Calculated properties

r²SCAN run on La3Zn2 (space group I4/mmm) finished: unit cell volume = 287.6 Å³, number of formula units Z = 2, volume per atom = 28.76 Å³
PET-MAD (a learned potential that was trained on r²SCAN), at its own relaxed structure and not DFT's run on Li3N (space group P6/mmm) finished: conventional cell volume = 43.60 Å³, number of formula units Z = 1
r²SCAN+rVV10 run on Rb2LiSbCl6 (space group Fm-3m) finished: cell volume V = 1090 Å³, number of atoms in the cell = 40
rev-vdW-DF2 run on V2W (space group I4/mmm) finished: cell volume V (Z = 2) = 84.40 Å³
GGA-PBEsol run on pyrite-type CuS2 finished: volume of the conventional unit cell (Z = 4) = 186.1 Å³
r²SCAN run on K2NaAgF6 (space group Fm-3m) finished: cell volume = 613.5 Å³, number of formula units Z = 4, volume per atom = 15.34 Å³
PET-OMAD-S (machine-learned potential) run on Al3W (space group I4/mmm) finished: volume of the unit cell (8 atoms) = 119.1 Å³, volume per atom = 14.89 Å³
r²SCAN run on Al3Mn4V2 (space group I4/mmm) finished: unit cell volume (18 atoms) = 248.0 Å³
r²SCAN+U+rVV10 run on BCuF5 (space group P4/n) finished: volume of the unit cell (Z = 2) = 147.3 Å³
r²SCAN run on BPd6Zn2 (space group Fm-3m) finished: unit-cell volume (36 atoms) = 505.4 Å³, volume per atom = 14.04 Å³
PET-OMAD-S (machine-learned potential) run on Cu2O (space group Pn-3m) finished: unit cell volume = 75.41 Å³, number of formula units Z = 2
MACE-MPA-0 (machine-learned potential) run on NbPS (space group Immm) finished: unit cell volume = 195.4 Å³, number of formula units Z = 4